compound & symmetry & functional & result \\
\hline
cubic AuCuMgY & F$\bar{4}$3m & r2SCAN & volume of the conventional unit cell (16 atoms) 310.2 Å³; volume per atom 19.39 Å³ \\
monoclinic InSiZn$_{3}$ & Pm & r2SCAN & cell volume V (Z = 16) 1446 Å³; volume per atom 18.07 Å³ \\
trigonal Pb$_{2}$Se$_{3}$Zn & P$\bar{3}$m1 & HSE06 & unit cell volume 153.6 Å³; number of atoms in the cell 6 \\
cubic bismuth platinate & Fd$\bar{3}$m & r²SCAN+rVV10 & unit cell volume (88 atoms) 1123 Å³ \\